Simulation summary

With r²SCAN+rVV10, we obtain for orthorhombic C₈H₆BrNS (No. 19) a mean Bader charge (C) of 0.07 e, a mean Bader charge (H) of 0.09 e, a mean Bader charge (N) of -1.31 e, a mean Bader charge (S) of 0.27 e and a mean Bader charge (Br) of -0.06 e.
Calculations on tetragonal IrZn₂ (No. 139) with r²SCAN yield a mean Bader charge (Ir) of -0.89 e and a mean Bader charge (Zn) of 0.44 e.